Computed values

B27 titanium monosilicide, +1% biaxial (001) strain at constant perpendicular cell length by GGA-PBEsol => wavenumber of the lowest-lying optical phonon at the Brillouin zone centre (negative if imaginary) 169.5 1/cm
Cr4Ru in I4/m by r²SCAN => size of the Ru NMR quadrupolar coupling CQ 44.9 MHz, highest nuclear quadrupole resonance frequency of ruthenium 13.5 MHz
Rb2KNaCl4 in Imma by r2SCAN+rVV10 => Bader volume averaged over Rb sites 28.1 Å3, Bader volume averaged over K sites 20.6 Å3, Bader volume averaged over Na sites 10.3 Å3, Bader volume averaged over Cl sites 38.6 Å3
silver aluminum selenide in P4_2/m, 300 K by r2SCAN+rVV10 => lattice thermal conductivity along the a axis within a single 100 nm grain 0.87 W/mK, intragranular κ_lat along the b axis (grain size 100 nm) 0.87 W/mK, lattice thermal conductivity along the c axis within a single 100 nm grain 3.3 W/mK
a-Se47Sb38As15 by r2SCAN with HSE06's shift (remark: a learned potential made the glass) => real part of the refractive index at 1550 nm 3.640
Ba6InGaO10 (barium indium gallium oxide) in I-42m, +1.5% biaxial strain parallel to (001) by HSE => computed bandgap 0.00 eV
LaBiOS2 in P4/nmm by HSE06 + SOC => undoped conductivity σ divided by scattering time τ at 600 K 0.027 ×10¹⁸ per Ω m s, undoped conductivity σ divided by scattering time τ at 900 K 0.36 ×10¹⁸ per Ω m s
ThIr2Zn2 in P4/mmm by r²SCAN => absorption cross section per unit volume of a small sphere in water from 400 to 700 nm 14 μm²/μm³, absorption cross section per unit volume of a small sphere in water from 700 to 1350 nm 4.7 μm²/μm³
Li3SrMnN3 in R-3 by r²SCAN => ⟨q_Bader⟩(Li) 0.86 e, ⟨q_Bader⟩(Sr) 1.47 e, ⟨q_Bader⟩(Mn) 1.18 e, ⟨q_Bader⟩(N) -1.74 e
FeAu4Cu3 in Pmmm by HISS (remark: doubtful: it relaxed to a cell whose proportions differ from the given one's by over 8%) => density of states within about 0.2 eV of the Fermi energy 0.228 states/eV per atom, near-EF spin polarization 0.81 %, highest spin moment of any atom 3.485 μB
MgIrO4 in Pnc2, at 300 K by r²SCAN => phonon thermal conductivity (κph) 22 W/mK, κ_lat without phonon-isotope scattering 22 W/mK, lattice thermal conductivity at a grain size of 100 nm 12 W/mK, lattice thermal diffusivity 7.7 mm²/s, CV per unit volume 2.84 MJ/(m³ K), heat-capacity-weighted anharmonic linewidth (% of frequency) 0.87
Ca-Pt-Au compound Ca5Pt4Au in P4/mmm, (100) facet, outermost layer 4 Pt (out of Pt4Au), subsurface 5 Ca by r²SCAN => WF 4.74 eV
zinc-blende gallium phosphide, hole carriers by PBEsol on HSE06 bands + SOC (remark: The power factor isn't converged with the carriers' mesh of wavevectors) => maximum phonon energy 48 meV
InGa2N3 in Cc, electrons by HSE06 + SOC => thermopower S with 1e+18 carriers/cm³ at 600 K -344 uV/K, thermopower S with 1e+19 carriers/cm³ at 600 K -162 uV/K, thermopower S with 1e+20 carriers/cm³ at 600 K -50 uV/K
P-3m1 Ti2O(0001) on Fd-3m C(111) by r2SCAN+rVV10 => shortest nearest-neighbor distance across the interface 2.08 Å
YScSi2 (yttrium scandium silicide) in Amm2 by r²SCAN => elastic constant C44 61.9 GPa, elastic constant C55 50.4 GPa, elastic constant C66 108 GPa